Simulation summary

Task: estimate the optB86b-vdW result for cesium tetrachlorogallate (No. 31).
Answer: magnetization M 0.0 Bohr magnetons per atom

Task: estimate the r²SCAN result for Al$_3$Ag$_2$ (No. 164).
Answer: magnetization M 0.0 Bohr magnetons per atom

Q: What does optB86b-vdW give for CdSnI4 (R-3m)?
A: The magnetization M is 0.0 Bohr magnetons per atom.

Q: What does r²SCAN give for Pd$_2$SrGe (No. 194)?
A: The magnetization M is 0.0 Bohr magnetons per atom.

Task: estimate the GGA-PBE result for lithium manganese silicate (No. 36).
Answer: magnetization M 0.0 Bohr magnetons per atom

Q: What does r²SCAN give for La$_2$SeF$_4$ (No. 166)?
A: The magnetization M is 0.0 Bohr magnetons per atom.

Q: What does r²SCAN give for Fe$_3$NaCs$_2$O$_6$ (No. 4)?
A: The magnetization M is 0.0 Bohr magnetons per atom.

Task: estimate the HSE result for Hg$_4$Rb$_3$Ge$_3$F$_{19}$ (No. 12).
Answer: magnetization M 0.0 Bohr magnetons per atom

Q: What does r2SCAN+rVV10 give for Mg$_4$SiTe$_2$ (No. 156)?
A: The magnetization M is 0.0 Bohr magnetons per atom.

Q: What does r2SCAN+U give for Mn$_{11}$SiO$_{24}$ (No. 65)?
A: The magnetization M is 0.0 Bohr magnetons per atom.

Q: What does rVV10 give for V$_2$ZrHfN$_4$ (No. 123)?
A: The magnetization M is 0.3 Bohr magnetons per atom.

Q: What does r2SCAN+rVV10 give for HfAs (P63/mmc)?
A: The magnetization M is 0.0 Bohr magnetons per atom.

Q: What does r²SCAN give for AlTaO4 (P21/c)?
A: The magnetization M is 0.0 Bohr magnetons per atom.

Task: estimate the r²SCAN result for NiCuF$_4$ (No. 109).
Answer: magnetization M 0.0 Bohr magnetons per atom

Task: estimate the GGA-PBE result for Lu3Ni4Ir2B3 (C2).
Answer: magnetization M 0.0 Bohr magnetons per atom

Q: What does r²SCAN give for Ca3La2GeSb3 (P63/mcm)?
A: The magnetization M is 0.0 Bohr magnetons per atom.

Q: What does r²SCAN give for ordered Rb$_{0.5}$Li$_{0.5}$I (No. 33)?
A: The magnetization M is 0.0 Bohr magnetons per atom.

Q: What does r²SCAN give for Mn$_3$Li$_5$O$_8$ (No. 1)?
A: The magnetization M is 0.0 Bohr magnetons per atom.

Q: What does r²SCAN give for Cs2PbSnI6 (Fm-3m)?
A: The magnetization M is 0.0 Bohr magnetons per atom.

Q: What does r²SCAN give for SnPtNd (No. 62) (remark: 4f moments left out)?
A: The magnetization M is 0.0 Bohr magnetons per atom.

Q: What does r2SCAN+U+rVV10 give for CoCu$_2$O$_3$ (No. 59)?
A: The magnetization M is 0.0 Bohr magnetons per atom.

Q: What does r²SCAN give for Y2GeB2 (Cmmm)?
A: The magnetization M is 0.0 Bohr magnetons per atom.

Task: estimate the r2SCAN+rVV10 result for Cd2SCl2 (P-3m1).
Answer: magnetization M 0.0 Bohr magnetons per atom

Q: What does GGA-PBEsol give for Na5Sb2H (Amm2)?
A: The magnetization M is 0.0 Bohr magnetons per atom.

Task: estimate the GGA-PBE result for BiCa$_3$BO$_3$ (No. 194).
Answer: magnetization M 0.0 Bohr magnetons per atom

Q: What does r²SCAN give for Th2RuGe2 (C2/m)?
A: The magnetization M is 0.0 Bohr magnetons per atom.

Task: estimate the r²SCAN result for Fe$_3$Si$_4$As$_3$ (No. 166).
Answer: magnetization M 0.0 Bohr magnetons per atom

Q: What does r2SCAN+rVV10 give for indium(I) sulfide (No. 164)?
A: The magnetization M is 0.0 Bohr magnetons per atom.

Task: estimate the r2SCAN+rVV10 result for stannous chloride (No. 164).
Answer: magnetization M 0.0 Bohr magnetons per atom

Task: estimate the r²SCAN result for RbLuSe$_2$O$_8$ (No. 164).
Answer: magnetization M 0.0 Bohr magnetons per atom

Q: What does GGA-PBE give for potassium nitrate (No. 59)?
A: The magnetization M is 0.0 Bohr magnetons per atom.

Task: estimate the r²SCAN result for AgZnSi3As5 (P1).
Answer: magnetization M 0.0 Bohr magnetons per atom